DFT results

At the r2SCAN+rVV10 level, Li2HfS3 (space group No. 148) shows a magnetic moment of 0.00 μB per formula unit.
At the r2SCAN+rVV10 level, In5SnBi3 (space group No. 215) shows a magnetic moment of 0.00 μB per formula unit.
According to r²SCAN, Nb2V10Au3Hg (space group No. 47) has a magnetic moment of 0.00 μB per formula unit.
According to r²SCAN, Sr2MgReO6 (space group No. 12) has a magnetic moment of 1.0 μB per formula unit.
At the r²SCAN level, YbF2 (space group No. 225) shows a magnetic moment of 0.00 μB per formula unit.
According to r2SCAN+rVV10, In6Te7 (space group No. 11) has a magnetic moment of 0.00 μB per formula unit.
According to r2SCAN+U+rVV10, La2BiNiO6 (space group P-1) has a magnetic moment of 0.00 μB per formula unit.
At the r²SCAN level, W2ReCo (space group P42/mmc) shows a magnetic moment of 1.7 μB per formula unit.
At the HSEsol level, Cu2CdHfTe4 (space group No. 111) shows a magnetic moment of 0.00 μB per formula unit.
According to LDA, RbFeF6 (space group R-3m) (remark: another spin order may be lower) has a magnetic moment of 3.00 μB per formula unit.
According to r²SCAN, LiFeNi2 (space group No. 225) has a magnetic moment of 4.67 μB per formula unit.
At the r²SCAN level, EuIr4B4 (space group P42/n) (remark: the magnetic order is undecided) shows a magnetic moment of 0.00 μB per formula unit.
According to r2SCAN+rVV10, CaS3 (space group Aea2) has a magnetic moment of 0.00 μB per formula unit.
At the BEEF-vdW level, Ca2MnI6 (space group R-3) (remark: other calculations of this phase find no net moment) shows a magnetic moment of 5.00 μB per formula unit.
According to r2SCAN+rVV10, Na2CaSnSe4 (space group P2/m) has a magnetic moment of 0.00 μB per formula unit.
According to r²SCAN, MoRu6Co3 (space group No. 156) (remark: another spin order may be lower) has a magnetic moment of 5.59 μB per formula unit.